Computed values

1. triclinic C14H14O2 [No. 2]: r2SCAN+rVV10 shifted to the HSE06 gap n(0) 1.75, electronic contribution to the dielectric constant 3.05, n(589 nm) 1.78, zero-frequency electronic birefringence Δn(0) 0.319, optical birefringence at 589 nm 0.357, Abbe number Vd 29
2. tetragonal Ba2OTe (001)/rhombohedral GeTe (11-20) interface: r2SCAN+rVV10 W_sep 0.40 J m⁻², shortest distance across the interface 3.00 Å, interface dipole potential -1.04 eV